DFT results

compound & symmetry & system & method & remark & result & measured \\
\hline
KIn$_2$AlF$_6$ & R$\bar{3}$ & - & a learned potential, harmonic, at constant volume, on a structure that the potential relaxed and DFT didn't & - & constant-volume heat capacity C$_V$ at 298 K (MLIP, harmonic approximation) 216 J/(mol K) & - \\
half-Heusler LiInSi & - & - & DFT-PBEsol & - & softest optical mode frequency at q = 0 (negative if unstable) 248.6 cm⁻¹; coefficient of linear expansion at 300 K averaged over the three principal axes 14.39 ×10⁻⁶ K⁻¹; Gruneisen gamma at 300 K 1.258; C$_p$ at 300 K 68.52 J/(mol K); standard entropy at 298.15 K 85.80 J/(mol K) & - \\
K$_2$W$_3$O$_9$(TeO$_3$) & P2$_1$/c & - & r2SCAN, harmonic & - & r2SCAN vibrational entropy at 298 K 414 J/(mol K); lowest wavenumber of the cell-doubling phonons calculated with r2SCAN (negative if imaginary) 27 cm⁻¹; max. phonon frequency at q = 0 (r2SCAN, without NAC) 982 cm⁻¹; average phonon frequency ⟨ω⟩ calculated with r2SCAN 357 cm⁻¹; zero-point energy (r2SCAN) 66.3 meV/atom; largest-magnitude imaginary frequency in the r2SCAN phonon spectrum (shown as negative, 0 if none) 0 cm⁻¹ & - \\
IrO$_2$ (iridium(IV) oxide) & P4$_2$/mnm & - & DFT-PBEsol & - & softest optical mode frequency at q = 0 (negative if unstable) 172.5 cm⁻¹; coefficient of linear expansion at 300 K averaged over the three principal axes 2.711 ×10⁻⁶ K⁻¹; Gruneisen gamma at 300 K 0.869; C$_p$ at 300 K 52.65 J/(mol K); standard entropy at 298.15 K 49.50 J/(mol K) & linear thermal expansion coefficient 1.7 10⁻⁶/K (along c, 300 K), heat capacity 57.32 J/(mol K) (298 K), standard entropy 51 J/(mol K) (tetragonal, 298 K) \\
AgScS2 & R-3m & - & r2SCAN, harmonic & - & first phonon band gap edge ratio from r2SCAN (upper/lower, 1 when there is no gap) 1; zero-point energy (r2SCAN) 31.2 meV/atom; r2SCAN vibrational entropy at 298 K 149.2 J/(mol K) & - \\
NaDyPb2 & P4/mmm & - & PBEsol, harmonic & - & ratio of upper to lower edge frequency of the lowest phonon band gap (PBEsol, 1 if no gap) 1; E$_{ZPE}$ from PBEsol phonons 15.1 meV/atom; PBEsol vibrational entropy S$_{vib}$ at 298 K 206.8 J/(mol K) & - \\
LiPdIn2 & Fm-3m & - & PET-OMAD-S (machine-learned potential) & - & softest optical mode frequency at q = 0 (negative if unstable) 122.4 cm⁻¹; coefficient of linear expansion at 300 K averaged over the three principal axes 20.25 ×10⁻⁶ K⁻¹; Gruneisen gamma at 300 K 2.103; C$_p$ at 300 K 97.44 J/(mol K); standard entropy at 298.15 K 151.76 J/(mol K) & - \\
RaBa$_2$Cl$_6$ & Immm & - & PET-MAD, harmonic (on a structure that the potential relaxed and DFT didn't) & - & upper-to-lower edge frequency ratio of the lowest phonon band gap (machine-learning potential, 1 if no gap) 1; E$_{ZP}$ (ML potential) 21.2 meV/atom; S$_{vib}$ (298 K, MLIP) 385.2 J/(mol K); constant-volume heat capacity C$_V$ at 298 K (MLIP, harmonic approximation) 217.8 J/(mol K) & - \\
CaLaGe$_3$ & Cmcm & - & a learned potential, harmonic, on a structure that the potential relaxed and DFT didn't & - & upper-to-lower edge frequency ratio of the lowest phonon band gap (machine-learning potential, 1 if no gap) 1; E$_{ZP}$ (ML potential) 25.5 meV/atom; S$_{vib}$ (298 K, MLIP) 189.0 J/(mol K) & - \\
Hf$_6$ZnSb$_2$ & P$\bar{6}$2m & element: Sb & PBEsol, harmonic, at constant volume & - & harmonic lattice specific heat at 298 K computed with the PBEsol functional 216.0 J/(mol K) & - \\
rock-salt caesium hydride (CsH) & Fm$\bar{3}$m & - & DFT-PBEsol & doubtful & coefficient of linear expansion at 300 K averaged over the three principal axes 35.04 ×10⁻⁶ K⁻¹; Gruneisen gamma at 300 K 0.994; C$_p$ at 300 K 41.30 J/(mol K); standard entropy at 298.15 K 72.12 J/(mol K) & heat capacity 40.6 J/(mol K) (298 K) \\
tungsten aluminium boride MAB phase (WAlB) & - & - & r2SCAN, quasi-harmonic to first order, at constant pressure, with the electrons' part, if any & - & C$_p$(300 K) from r2SCAN 58.8 J/(mol K) & - \\
RbInP$_2$S$_6$ & P312 & element: Rb & PBEsol, harmonic & - & ratio of upper to lower edge frequency of the lowest phonon band gap (PBEsol, 1 if no gap) 1.06; E$_{ZPE}$ from PBEsol phonons 43.1 meV/atom; PBEsol vibrational entropy S$_{vib}$ at 298 K 329 J/(mol K); harmonic lattice specific heat at 298 K computed with the PBEsol functional 217 J/(mol K); average Rb vibrational frequency (PBEsol) 58 cm⁻¹ & - \\
L12 AgPt$_3$ & Pm$\bar{3}$m & - & PET-OMAD-S (machine-learned potential) & - & coefficient of linear expansion at 300 K averaged over the three principal axes 9.137 ×10⁻⁶ K⁻¹; Gruneisen gamma at 300 K 2.292; C$_p$ at 300 K 98.16 J/(mol K); standard entropy at 298.15 K 155.20 J/(mol K) & - \\
Be & P63/mmc & - & DFT-PBEsol & - & softest optical mode frequency at q = 0 (negative if unstable) 468.1 cm⁻¹; coefficient of linear expansion at 300 K averaged over the three principal axes 9.994 ×10⁻⁶ K⁻¹; linear thermal expansion coefficient perpendicular to the c axis at 300 K 11.02 ×10⁻⁶ K⁻¹; linear thermal expansion coefficient parallel to the c axis at 300 K 7.934 ×10⁻⁶ K⁻¹; Gruneisen gamma at 300 K 1.134; C$_p$ at 300 K 15.68 J/(mol K) & linear thermal expansion coefficient 11.6 10⁻⁶/K (α, hexagonal), linear thermal expansion coefficient 12 10⁻⁶/K (α, hcp, in the basal plane, 293 K), linear thermal expansion coefficient 11 10⁻⁶/K (A3, single crystal, along c), Grüneisen parameter 1.18 (hcp), heat capacity 16.98 J/(mol K) (298 K) \\
h-scandium(III) nitride (ScN) & P6$_3$/mmc & - & DFT-PBEsol & - & coefficient of linear expansion at 300 K averaged over the three principal axes 5.442 ×10⁻⁶ K⁻¹; Gruneisen gamma at 300 K 1.192; C$_p$ at 300 K 37.30 J/(mol K); standard entropy at 298.15 K 29.94 J/(mol K) & ScN (Fm-3m): linear thermal expansion coefficient 8.1 10⁻⁶/K (Debye-Scherrer X-ray diffraction), heat capacity 37 J/(mol K), standard entropy 7.1 cal/(mol K) (298 K) \\